Simulation summary

Formula & Space group & Method & r2SCAN Sommerfeld coefficient [mJ/(mol K²)] \\
\hline
Y$_{5}$GaAl$_{2}$Si$_{7}$ & P$\bar{6}$m2, hexagonal & r²SCAN with the coupling to phonons & 26.18 \\
ScZrTc$_{4}$ & P6$_{3}$mc, hexagonal & r²SCAN with the coupling to phonons & 28.34 \\
1H-CaAlSi & P-6m2 & r²SCAN with the coupling to phonons & 4.19 \\
CuSe2 & Pa-3 & r²SCAN with the coupling to phonons & 6.56 \\
antiperovskite Ti$_{3}$InC & Pm$\bar{3}$m, cubic & r²SCAN with the coupling to phonons & 9.39 \\
NaLuRhH$_{6}$ & F$\bar{4}$3m, cubic & r²SCAN with the coupling to phonons & 4.44 \\
CaPdSi$_{3}$ & I4mm, tetragonal & r²SCAN with the coupling to phonons & 5.65 \\
Li$_{2}$Ti$_{3}$Ag$_{4}$Cd & P4/mmm, tetragonal & r²SCAN with the coupling to phonons & 19.36 \\